First-principles data

cuprite (Cu2O) by rigid-ion Morse (force field) => cell volume (Z = 2) 77.88 Å³